Calculated properties

Q: What does hybrid DFT (HSE06) give for Li2SrZrO4 (space group I-42m)?
A: The calculated smallest direct gap is 6.69 eV and the bandgap calculated with spin–orbit coupling (SOC) is 6.03 eV.

Task: estimate the DFT (r2SCAN) result for Y2Pd9Zn (space group P4/mmm).
Answer: imaginary part of the dielectric constant due to interband transitions at 3 eV 17 and imaginary part of the dielectric constant due to interband transitions at 5 eV 7.7

Task: estimate the SevenNet-0 (machine-learned potential) result for KGaOS (space group Pmm2) (remark: without LO-TO splitting).
Answer: maximum zone-center phonon frequency (no LO-TO splitting) 409 cm⁻¹

Q: What does r2SCAN+rVV10 give for melt-quenched amorphous Sn-In-Si-O (cation ratio Sn:In:Si = 52:38:10) (remark: a learned potential made the glass)?
A: The Cahill–Pohl κ_min at 300 K is 0.93 W/m·K, the Cahill-Pohl lower limit to the thermal conductivity at high T is 1.0 W/m·K, the P-wave velocity V_P is 5.09 km/s and the transverse speed of sound is 2.60 km/s.